According to r²SCAN, Y6ThIr6 [I4mm] (remark: the magnetic order is undecided) has a net moment per formula unit of 0.1 μB.
At the r²SCAN level, SrBe(CN$_{2}$)$_{2}$ [I$\bar{4}$2d] shows a net moment per formula unit of 0.00 μB.